Compound	Symmetry	Theory	Unit-cell volume (9 atoms) [Å³]
CrGe2	P6222	r²SCAN	122.2